Calculated properties

When double perovskite LiLa2ReO6 is calculated with PBEsol (remark: other calculations of this phase find no net moment), the net moment is 2.0 μB/formula unit.
We ran r2SCAN on Ga2AlAsSe3 (#8) and found that its magnetic moment is 0.00 μB per formula unit.
When KMoCl6 (#5) is calculated with r2SCAN+U+rVV10, the magnetic moment is 0.00 μB/formula unit.
When AgCo3IrAl3 (#99) is calculated with PBEsol (remark: another spin order may be lower), the magnetic moment is 4.16 μB/formula unit.